{"compound": "La2Pt6SiSb", "space_group": "Pmmn", "method": "DFT-r2SCAN", "Fermi-level density of states [per eV per atom]": 0.36}
{"compound": "ScZr5Au6", "space_group": "Cm", "method": "DFT-r2SCAN", "Fermi-level density of states [per eV per atom]": 0.58}
{"compound": "LaCuGeN", "space_group": "P4/nmm", "method": "DFT-r2SCAN", "Fermi-level density of states [per eV per atom]": 0.21}
{"compound": "Zr3GeB", "space_group": "Cmcm", "method": "DFT-r2SCAN", "Fermi-level density of states [per eV per atom]": 0.63}
{"compound": "Ni5Ir", "space_group": "C2/m", "method": "DFT-r2SCAN", "Fermi-level density of states [per eV per atom]": 1.11}
{"compound": "Hf3Cu2Zn3", "space_group": "P-62m", "method": "DFT-r2SCAN", "Fermi-level density of states [per eV per atom]": 0.78}
{"compound": "BaNdMn2O6", "space_group": "P4/mmm", "method": "r²SCAN+U", "Fermi-level density of states [per eV per atom]": 0.094}
{"compound": "Zr5CP3", "space_group": "P63/mcm", "method": "DFT-r2SCAN", "Fermi-level density of states [per eV per atom]": 0.54}